trigonal RhPBr$_{2}$ (P3m1)
functional: r²SCAN+rVV10
in-plane electron effective mass m*$_{ab}$: 0.46 m_0
electron mass parallel to the c-axis: 0.70 m_0

MoAl5 (P-62m)
functional: hybrid DFT (HSE06)
calculated band gap: 0.00 eV